| Compound | Symmetry | Functional | Result |
|---|---|---|---|
| PtZnSr3O6 | R-3c | r2SCAN | rms atomic displacement of strontium per Cartesian direction at 298 K 0.077 Å; rms atomic displacement of zinc per Cartesian direction at 298 K 0.087 Å; rms atomic displacement of platinum per Cartesian direction at 298 K 0.056 Å; rms atomic displacement of oxygen per Cartesian direction at 298 K 0.093 Å |
| antifluorite Rh2As | - | r2SCAN | rms atomic displacement of rhodium per Cartesian direction at 298 K 0.064 Å; rms atomic displacement of arsenic per Cartesian direction at 298 K 0.064 Å |
| CoGeRuO6 | P-31c | r2SCAN+U | rms atomic displacement of cobalt per Cartesian direction at 298 K 0.069 Å; rms atomic displacement of germanium per Cartesian direction at 298 K 0.064 Å; rms atomic displacement of ruthenium per Cartesian direction at 298 K 0.057 Å; rms atomic displacement of oxygen per Cartesian direction at 298 K 0.071 Å |
| CaLi2GeO4 | I-42m | r2SCAN | rms atomic displacement of lithium per Cartesian direction at 298 K 0.102 Å; rms atomic displacement of calcium per Cartesian direction at 298 K 0.089 Å; rms atomic displacement of germanium per Cartesian direction at 298 K 0.066 Å; rms atomic displacement of oxygen per Cartesian direction at 298 K 0.087 Å |
| MgNa2Cl4 | Pbam | r2SCAN | rms atomic displacement of sodium per Cartesian direction at 298 K 0.162 Å; rms atomic displacement of magnesium per Cartesian direction at 298 K 0.121 Å; rms atomic displacement of chlorine per Cartesian direction at 298 K 0.127 Å |
| TlInS2-III | P63/mmc | r2SCAN | rms atomic displacement of thallium per Cartesian direction at 298 K 0.167 Å; rms atomic displacement of indium per Cartesian direction at 298 K 0.116 Å; rms atomic displacement of sulfur per Cartesian direction at 298 K 0.120 Å |
| SrTiP2O8 | C2/c | r2SCAN | rms atomic displacement of strontium per Cartesian direction at 298 K 0.096 Å; rms atomic displacement of titanium per Cartesian direction at 298 K 0.072 Å; rms atomic displacement of phosphorus per Cartesian direction at 298 K 0.072 Å; rms atomic displacement of oxygen per Cartesian direction at 298 K 0.096 Å |
| ThCr2Si2-type Co2LaSi2 | I4/mmm | r2SCAN | rms atomic displacement of lanthanum per Cartesian direction at 298 K 0.072 Å; rms atomic displacement of cobalt per Cartesian direction at 298 K 0.071 Å; rms atomic displacement of silicon per Cartesian direction at 298 K 0.077 Å |